{"formula": "Pm-3m BaZrO₃(100) with a P6₃/mmc PtSn(10-10) overlayer", "xc": "r²SCAN+rVV10", "remark": "this method failed a lab check: work of separation", "work of separation W_sep [J m-2]": 1.03}
{"formula": "P-4m2 HgCdTe2(001) [zincblende (100)] on I4/mmm Ba2ZnN2(101), fit 2", "xc": "r²SCAN+rVV10", "work of separation W_sep [J m-2]": 0.932, "shortest interatomic distance across the interface [Å]": 2.21, "interface dipole (ID) [eV]": 3.39}
{"formula": "Pca2₁ ZrO₂(110) with a F-43m InP(110) overlayer", "xc": "r²SCAN+rVV10", "work of separation W_sep [J m-2]": 0.83, "shortest interatomic distance across the interface [Å]": 2.19, "interface dipole (ID) [eV]": 1.22}
{"formula": "Zr(0001)/CaF₂(110)", "xc": "r²SCAN+rVV10", "remark": "this method failed a lab check: a work of adhesion's change between two substrates", "work of separation W_sep [J m-2]": 0.970, "adhesion energy W_ad (capped at twice the metal's surface energy) [J m-2]": 0.975, "contact angle [degrees]": 120}